First-principles data

| Crystal | Symmetry | Method | Remark | Result |
|---|---|---|---|---|
| Al4In4Sb5As3 | P3m1 | DFT (LDA) | - | volume of the conventional unit cell 463.7 Å³; number of formula units Z 1 |
| BiCl3 | Pnma | r²SCAN+rVV10 | - | volume of the conventional unit cell 415.5 Å³; number of atoms in the cell 16; volume per atom 25.97 Å³ |
| SrNiCu2 | R-3m | DFT (r2SCAN) | - | volume of the conventional unit cell (hexagonal axes, Z = 3) 228.4 Å³ |
| Y2O2Te | I4/mmm | DFT-PBEsol | - | volume of the conventional unit cell 186.1 Å³; number of atoms in the cell 10 |
| Co2NbGe2 | I4/mmm | SOGGA | - | volume of the conventional unit cell 134.2 Å³; number of formula units Z 2; volume per atom 13.42 Å³ |
| Ga | R-3m | hybrid DFT (HSE06) | - | volume of the conventional unit cell (hexagonal axes, 9 atoms) 166.2 Å³ |
| C10H10I4N2Zn | P2_1/c | r²SCAN+D3(BJ) | - | volume of the conventional unit cell 1709 Å³; number of atoms in the cell 108 |
| Al6As4O15 | C2/c | DFT (r2SCAN) | - | volume of the conventional unit cell (100 atoms) 1290 Å³ |
| Ag3Tl3Te4Se2 | C2/m | PET-MAD-S 1.6 (machine-learned potential) | - | volume of the conventional unit cell (Z = 2) 642.3 Å³ |
| natrotantite (Na2Ta4O11) | - | rev-vdW-DF2 | - | volume of the conventional unit cell (hexagonal axes) 1238 Å³; number of atoms in the cell 102 |
| Pt4SSeTe6 | P3m1 | rev-vdW-DF2 | - | volume of the conventional unit cell 292.1 Å³; number of atoms in the cell 12 |
| HfZr2Al | I4/mmm | PET-MAD-S 1.6 (machine-learned potential) | - | volume of the conventional unit cell (Z = 2) 168.0 Å³ |
| CdHg4SSe4 | Imm2 | DFT-PBEsol | - | volume of the conventional unit cell 559.7 Å³; number of formula units Z 2 |
| WVSi2 | P-6m2 | DFT (LDA) | - | volume of the conventional unit cell (Z = 1) 54.20 Å³; volume per atom 13.55 Å³ |
| Li4Y3ScTe8 | R-3m | r²SCAN+rVV10 | - | volume of the conventional unit cell (hexagonal axes) 1335 Å³; number of formula units Z 3; volume per atom 27.81 Å³ |
| Sc4Sn2C | I4/mmm | DFT (r2SCAN) | - | volume of the conventional unit cell 296.2 Å³; number of atoms in the cell 14 |
| LiLuRhSb | F-43m | HISS | - | volume of the conventional unit cell (Z = 4) 275.6 Å³ |
| Al4NAs3 | Pmm2 | BEEF-vdW | - | volume of the conventional unit cell 157.2 Å³; number of formula units Z 1 |
| SrCrO2 | P4/mmm | DFT-PBEsol | - | volume of the conventional unit cell (Z = 1) 52.10 Å³ |
| Mn6S4SeTe | Cm | DFT (r2SCAN) | not the ground state | volume of the conventional unit cell (24 atoms) 588.0 Å³ |
| Zr3Te2S2Se2 | Cm | DFT (LDA) | - | volume of the conventional unit cell (Z = 2) 444.6 Å³ |
| Sr3Ta2TiO9 | P-3m1 | hybrid DFT (HSE06) | - | volume of the conventional unit cell 190.2 Å³; number of formula units Z 1 |
| MgCd2ZnTe4 | Cm | DFT-PBEsol | - | volume of the conventional unit cell 518.1 Å³; number of formula units Z 2; volume per atom 32.38 Å³ |
| La6As3P | Cm | DFT (r2SCAN) | - | volume of the conventional unit cell (20 atoms) 673.0 Å³ |
| TaSe2H | R3m | r²SCAN+rVV10 | - | volume of the conventional unit cell (hexagonal axes) 204.8 Å³; number of formula units Z 3 |
| GaAl2BAs4 | R3m | r²SCAN+SOC | - | volume of the conventional unit cell (hexagonal axes) 494.7 Å³; number of formula units Z 3 |
| Mg3Zn3S2Se4 | Cm | DFT-PBEsol | - | volume of the conventional unit cell (24 atoms) 553.4 Å³; volume per atom 23.06 Å³ |
| CsVAs2O7 | C2 | DFT-PBEsol | - | volume of the conventional unit cell (Z = 2) 412.2 Å³ |
| MnS2 | Pnnm | DFT-PBE | - | volume of the conventional unit cell 86.68 Å³; number of atoms in the cell 6; volume per atom 14.45 Å³ |
| Lu2Ni3Si5 | Ibam | DFT (r2SCAN) | - | volume of the conventional unit cell (40 atoms) 574.3 Å³; volume per atom 14.36 Å³ |
| Pb2HfTaO6 | P4/mmm | DFT-PBE | - | volume of the conventional unit cell 138.3 Å³; number of formula units Z 1; volume per atom 13.83 Å³ |
| Zn2SeS | P-4m2 | PET-OMAD-S+D3(BJ) (machine-learned potential) | - | volume of the conventional unit cell 80.48 Å³; number of formula units Z 1 |